Q: What does HSE give for Yb2ZnS4 [Pnma]?
A: The calculated energy gap is 1.8 eV.
Experimentally, it has a band gap of 2.5 eV (olivine type).

Task: estimate the r2SCAN+U+rVV10 result for Sr3Co2O5Br2 [Ccce].
Answer: calculated energy gap 1.7 eV

Q: What does HSE give for LiCu2BiS4 [I-42m] (-1.5% biaxial strain in the (001) plane) (remark: doubtful)?
A: The calculated energy gap is 0.2 eV.

Q: What does TPSSh give for NaIn2GaI4 [P2/m] (uniaxial ε_[001] = +1.5%, ε_⊥ = 0)?
A: The calculated energy gap is 1.9 eV.

Task: estimate the r2SCAN+rVV10 result for Cs5CuO2Te [P4/mmm].
Answer: calculated energy gap 0.8 eV

Task: estimate the HSE result for CrRu6Ir2 [C2/m].
Answer: calculated energy gap 0.0 eV

Q: What does HSE give for Cs4IrO4 [C2/m]?
A: The calculated energy gap is 2.3 eV.

Q: What does B3PW91 give for RbLiZnSe2 [I-4m2]?
A: The calculated energy gap is 3.3 eV.